DFT results

Formula, Symmetry, Method, Remark, ΔEf [eV per atom]
BaCu2GeSe4, I222, PET-MAD-S 1.6+D3(BJ) (machine-learned potential), -, -0.81
Pb5SSe3Te, Cm, r²SCAN, -, -0.64
CeNdN2, R-3m, r²SCAN, -, -1.66
BeHg3Te3S, R3m, r²SCAN+SOC, -, -0.28
Ba4SrInAl5, P-6m2, r²SCAN, -, -0.36
Hf2Os4SnGe, R-3m, r²SCAN, -, -0.32
Li2CaMg10, Fmmm, r²SCAN, -, -0.03
HfScB4, P6/mmm, r²SCAN, -, -1.01
La7Rh4Ir, Cm, r²SCAN, -, -0.71
TiMo2Sb, Ama2, r²SCAN, -, -0.26
CaInF5, Immm, r²SCAN, -, -3.36
Y2SbO2, I4/mmm, HSE, -, -2.87
C26H36N2O12Zn3, P-1, r²SCAN+rVV10, -, -0.47
Co2In2SnSb, R3m, MACE-MPA-0 (machine-learned potential), -, -0.03
Cs3MnCl5, I4/mcm, GGA-PBEsol, -, -1.76
CaYAg2, P4/mmm, r²SCAN, -, -0.30
Pb2CuO2Cl2, I4/mmm, r²SCAN+rVV10, -, -1.22
Mg2Pd3Sn, P-3m1, r²SCAN+SOC, -, -0.69
TaAu5, P-62m, r²SCAN, -, -0.03
DyCuSn, P6_3mc, r²SCAN, -, -0.68
La3Fe13B2, P6/mmm, r²SCAN, -, 0.02
Au5InAl4, P4/mmm, LDA, doubtful: it includes the strain energy of another functional's geometry, -0.28
ZrSbAs, Pnnm, r²SCAN+rVV10, -, -0.79
ZnCd2Al2S6, P1, r²SCAN+SOC, doubtful: it includes the strain energy of another functional's geometry, -1.04
LiGaF4, Cmmm, GGA-PBEsol, -, -2.76
Ti4V2C3, P31m, SevenNet-l3i5 (machine-learned potential), -, -0.67
SnMoN2, Pmn21, r²SCAN+rVV10, -, -0.27
MnRe5Cd2Ge4, Cmmm, r²SCAN+rVV10, not the ground state, 0.32
Rb3NaIrO4, C2/c, r²SCAN, -, -1.37
Ni6CuZn5, Immm, r²SCAN, -, -0.21
Au2Ag3, R-3m, LDA, doubtful: it includes the strain energy of another functional's geometry, 0.00
MgNiTi3SnO10, P2/m, HSE, -, -2.64